Calculated properties

paratellurite (tellurium dioxide), hole-type charge carriers | HSE06 + spin-orbit coupling | Seebeck coefficient at 900 K (doping 1e+18 per cm³): 822 μV/K | Seebeck coefficient at 900 K (doping 1e+19 per cm³): 624 μV/K | Seebeck coefficient at 900 K (doping 1e+20 per cm³): 426 μV/K | Seebeck coefficient at 900 K (doping 1e+21 per cm³): 228 μV/K
BiInSe2 (R3m, no. 160), mobile electrons | HSE06 + spin-orbit coupling | Seebeck coefficient at 900 K (doping 1e+18 per cm³): 22 μV/K | Seebeck coefficient at 900 K (doping 1e+19 per cm³): -91 μV/K | Seebeck coefficient at 900 K (doping 1e+20 per cm³): -177 μV/K | Seebeck coefficient at 900 K (doping 1e+21 per cm³): -95 μV/K
Sb4Te3Se3 (Cm, no. 8), mobile electrons | r2SCAN + spin-orbit coupling (remark: The undoped crystal's own electrons and holes change the coefficient by 10 μV/K or more up to 10¹⁸ per cm³ at 300 K, up to 10¹⁹ at 600 K and up to 10¹⁹ at 900 K, and the second set's often at heavier doping and lower temperature too. Those values, of which some even have their sign reversed, hang on the gap, and on giving electrons and holes the same relaxation time. r2SCAN usually makes a gap too narrow. HSE06 gives these bands a gap of 0.06 eV) | Seebeck coefficient at 900 K (doping 1e+18 per cm³): 29 μV/K | Seebeck coefficient at 900 K (doping 1e+19 per cm³): -44 μV/K | Seebeck coefficient at 900 K (doping 1e+20 per cm³): -156 μV/K
BaGa4O7 (Pmn21, no. 31), hole-type charge carriers | r2SCAN + spin-orbit coupling | Seebeck coefficient at 900 K (doping 1e+18 per cm³): 805 μV/K | Seebeck coefficient at 900 K (doping 1e+19 per cm³): 607 μV/K | Seebeck coefficient at 900 K (doping 1e+20 per cm³): 409 μV/K | Seebeck coefficient at 900 K (doping 1e+21 per cm³): 212 μV/K
YOF (yttrium oxyfluoride) (P21/c, no. 14), hole-type charge carriers | HSE06 + spin-orbit coupling | Seebeck coefficient at 900 K (doping 1e+18 per cm³): 858 μV/K | Seebeck coefficient at 900 K (doping 1e+19 per cm³): 659 μV/K | Seebeck coefficient at 900 K (doping 1e+20 per cm³): 461 μV/K | Seebeck coefficient at 900 K (doping 1e+21 per cm³): 262 μV/K
AcOCl (P4/nmm), electrons | r2SCAN + spin-orbit coupling | Seebeck coefficient at 900 K (doping 1e+18 per cm³): -557 μV/K | Seebeck coefficient at 900 K (doping 1e+19 per cm³): -360 μV/K | Seebeck coefficient at 900 K (doping 1e+20 per cm³): -174 μV/K
Na2HgO2 (I4/mmm, no. 139), hole-type charge carriers | r2SCAN + spin-orbit coupling | Seebeck coefficient at 900 K (doping 1e+18 per cm³): 869 μV/K | Seebeck coefficient at 900 K (doping 1e+19 per cm³): 670 μV/K | Seebeck coefficient at 900 K (doping 1e+20 per cm³): 472 μV/K | Seebeck coefficient at 900 K (doping 1e+21 per cm³): 275 μV/K
C7H7CaNO6 (C2/c), holes | r2SCAN + spin-orbit coupling (remark: The holes are so heavy that they may hop rather than move in bands, which the calculation assumes) | Seebeck coefficient at 900 K (doping 1e+18 per cm³): 842 μV/K | Seebeck coefficient at 900 K (doping 1e+19 per cm³): 644 μV/K | Seebeck coefficient at 900 K (doping 1e+20 per cm³): 446 μV/K | Seebeck coefficient at 900 K (doping 1e+21 per cm³): 248 μV/K
Cu2ZnO4 (I41/amd, no. 141), mobile electrons | r2SCAN + spin-orbit coupling (remark: The undoped crystal's own electrons and holes change the coefficient by 10 μV/K or more up to 10¹⁹ per cm³ at 600 K and up to 10²⁰ at 900 K, and the second set's often at heavier doping and lower temperature too. Those values hang on the gap, and on giving electrons and holes the same relaxation time. r2SCAN usually makes a gap too narrow. HSE06 gives these bands a gap of 2.26 eV) | Seebeck coefficient at 900 K (doping 1e+18 per cm³): -189 μV/K | Seebeck coefficient at 900 K (doping 1e+19 per cm³): -232 μV/K | Seebeck coefficient at 900 K (doping 1e+20 per cm³): -378 μV/K | Seebeck coefficient at 900 K (doping 1e+21 per cm³): -241 μV/K
Ca4P2Se (Fd-3m, no. 227), mobile electrons | r2SCAN + spin-orbit coupling | Seebeck coefficient at 900 K (doping 1e+18 per cm³): -557 μV/K | Seebeck coefficient at 900 K (doping 1e+19 per cm³): -360 μV/K | Seebeck coefficient at 900 K (doping 1e+20 per cm³): -177 μV/K | Seebeck coefficient at 900 K (doping 1e+21 per cm³): -49 μV/K
Sr4HfTi3O12 (Cmmm, no. 65), mobile electrons | HSE06 + spin-orbit coupling | Seebeck coefficient at 900 K (doping 1e+18 per cm³): -640 μV/K | Seebeck coefficient at 900 K (doping 1e+19 per cm³): -442 μV/K | Seebeck coefficient at 900 K (doping 1e+20 per cm³): -248 μV/K | Seebeck coefficient at 900 K (doping 1e+21 per cm³): -111 μV/K
CaTi4(PO4)6 (calcium titanium phosphate) (R-3, no. 148), mobile electrons | HSE06 + spin-orbit coupling (remark: The electrons are so heavy that they may hop rather than move in bands, which the calculation assumes) | Seebeck coefficient at 900 K (doping 1e+18 per cm³): -877 μV/K | Seebeck coefficient at 900 K (doping 1e+19 per cm³): -678 μV/K | Seebeck coefficient at 900 K (doping 1e+20 per cm³): -480 μV/K | Seebeck coefficient at 900 K (doping 1e+21 per cm³): -282 μV/K
CrO3 (Ama2), electrons | HSE06 + spin-orbit coupling (remark: The electrons are so heavy that they may hop rather than move in bands, which the calculation assumes) | Seebeck coefficient at 900 K (doping 1e+18 per cm³): -865 μV/K | Seebeck coefficient at 900 K (doping 1e+19 per cm³): -666 μV/K | Seebeck coefficient at 900 K (doping 1e+20 per cm³): -468 μV/K | Seebeck coefficient at 900 K (doping 1e+21 per cm³): -268 μV/K
K3LiP2O7 (C2221, no. 20), mobile electrons | r2SCAN + spin-orbit coupling | Seebeck coefficient at 900 K (doping 1e+18 per cm³): -553 μV/K | Seebeck coefficient at 900 K (doping 1e+19 per cm³): -356 μV/K | Seebeck coefficient at 900 K (doping 1e+20 per cm³): -172 μV/K
CaC2O4 (Pmna), holes | r2SCAN + spin-orbit coupling (remark: The holes are so heavy that they may hop rather than move in bands, which the calculation assumes) | Seebeck coefficient at 900 K (doping 1e+18 per cm³): 789 μV/K | Seebeck coefficient at 900 K (doping 1e+19 per cm³): 591 μV/K | Seebeck coefficient at 900 K (doping 1e+20 per cm³): 392 μV/K | Seebeck coefficient at 900 K (doping 1e+21 per cm³): 188 μV/K
monazite-type strontium selenate, mobile electrons | HSE06 + spin-orbit coupling | Seebeck coefficient at 900 K (doping 1e+18 per cm³): -551 μV/K | Seebeck coefficient at 900 K (doping 1e+19 per cm³): -355 μV/K | Seebeck coefficient at 900 K (doping 1e+20 per cm³): -170 μV/K
BaCaAs2O7 (P-1, no. 2), hole-type charge carriers | r2SCAN + spin-orbit coupling (remark: The holes are so heavy that they may hop rather than move in bands, which the calculation assumes) | Seebeck coefficient at 900 K (doping 1e+18 per cm³): 835 μV/K | Seebeck coefficient at 900 K (doping 1e+19 per cm³): 637 μV/K | Seebeck coefficient at 900 K (doping 1e+20 per cm³): 438 μV/K | Seebeck coefficient at 900 K (doping 1e+21 per cm³): 240 μV/K
Zn2TiO4 (zinc orthotitanate) (Imma, no. 74), mobile electrons | r2SCAN + spin-orbit coupling | Seebeck coefficient at 900 K (doping 1e+18 per cm³): -688 μV/K | Seebeck coefficient at 900 K (doping 1e+19 per cm³): -490 μV/K | Seebeck coefficient at 900 K (doping 1e+20 per cm³): -298 μV/K | Seebeck coefficient at 900 K (doping 1e+21 per cm³): -134 μV/K
MgZn3Te4 (I-42m, no. 121), hole-type charge carriers | HSE06 + spin-orbit coupling | Seebeck coefficient at 900 K (doping 1e+18 per cm³): 627 μV/K | Seebeck coefficient at 900 K (doping 1e+19 per cm³): 430 μV/K | Seebeck coefficient at 900 K (doping 1e+20 per cm³): 239 μV/K | Seebeck coefficient at 900 K (doping 1e+21 per cm³): 92 μV/K
SrTa2V2O11 (Cm), electrons | HSE06 + spin-orbit coupling | Seebeck coefficient at 900 K (doping 1e+18 per cm³): -695 μV/K | Seebeck coefficient at 900 K (doping 1e+19 per cm³): -497 μV/K | Seebeck coefficient at 900 K (doping 1e+20 per cm³): -304 μV/K | Seebeck coefficient at 900 K (doping 1e+21 per cm³): -146 μV/K
rhombohedral barium titanate (R3m, no. 160), mobile electrons | HSE06 + spin-orbit coupling | Seebeck coefficient at 900 K (doping 1e+18 per cm³): -807 μV/K | Seebeck coefficient at 900 K (doping 1e+19 per cm³): -609 μV/K | Seebeck coefficient at 900 K (doping 1e+20 per cm³): -412 μV/K | Seebeck coefficient at 900 K (doping 1e+21 per cm³): -221 μV/K
Be2SnSiAs4 (I-4, no. 82), mobile electrons | r2SCAN + spin-orbit coupling (remark: The undoped crystal's own electrons and holes change the coefficient by 10 μV/K or more up to 10¹⁸ per cm³ at 900 K, and the second set's often at heavier doping and lower temperature too. Those values hang on the gap, and on giving electrons and holes the same relaxation time. r2SCAN usually makes a gap too narrow. HSE06 gives these bands a gap of 1.20 eV) | Seebeck coefficient at 900 K (doping 1e+18 per cm³): -499 μV/K | Seebeck coefficient at 900 K (doping 1e+19 per cm³): -349 μV/K | Seebeck coefficient at 900 K (doping 1e+20 per cm³): -189 μV/K | Seebeck coefficient at 900 K (doping 1e+21 per cm³): -119 μV/K
elpasolite Cs2NaErCl6, hole-type charge carriers | r2SCAN + spin-orbit coupling | Seebeck coefficient at 900 K (doping 1e+18 per cm³): 832 μV/K | Seebeck coefficient at 900 K (doping 1e+19 per cm³): 633 μV/K | Seebeck coefficient at 900 K (doping 1e+20 per cm³): 435 μV/K | Seebeck coefficient at 900 K (doping 1e+21 per cm³): 237 μV/K
HoRh3C (Pm-3m, no. 221), mobile electrons | r2SCAN + spin-orbit coupling (remark: The undoped crystal's own electrons and holes change the coefficient by 10 μV/K or more up to 10²¹ per cm³ at 300 K, up to 10²¹ at 600 K and up to 10²¹ at 900 K, and the second set's often at heavier doping and lower temperature too. Those values hang on the overlap, and on giving electrons and holes the same relaxation time. r2SCAN can close a real gap. In the DFT code and without spin-orbit coupling, HSE06 gives these bands no gap) | Seebeck coefficient at 900 K (doping 1e+18 per cm³): -5 μV/K | Seebeck coefficient at 900 K (doping 1e+19 per cm³): -5 μV/K | Seebeck coefficient at 900 K (doping 1e+20 per cm³): -8 μV/K | Seebeck coefficient at 900 K (doping 1e+21 per cm³): -28 μV/K